First-principles data

antifluorite disodium selenide, 1 GPa
functional: GW (G0W0@PBE)
calculated band-gap energy: 3.79 eV

MnClF [Pmmn]
functional: r2SCAN+rVV10
calculated band-gap energy: 3.46 eV

NaTaN2 [R-3m], -2.4% biaxial strain in the (11-20) plane
functional: rev-vdW-DF2
calculated band-gap energy: 1.26 eV

SnBaCs2I6 [P4/mmm]
functional: HSEsol
calculated band-gap energy: 1.54 eV